Computed values

PBEsol run on hafnium zirconium titanium oxide (Hf₂ZrTiO₈) [Amm2] finished: volume of the conventional unit cell = 256.0 Å³, number of formula units Z = 2